Computed values

* AlCrS<sub>3</sub> (No. 36): r²SCAN+rVV10 C44 8.3 GPa, C55 47.7 GPa, C66 15.5 GPa
* PbBi<sub>6</sub>O<sub>4</sub>(PO<sub>4</sub>)<sub>4</sub> (No. 2): r²SCAN C44 49.4 GPa, C55 40.5 GPa, C66 28.5 GPa, C14 0.3 GPa, C15 -21.6 GPa, C16 -5.0 GPa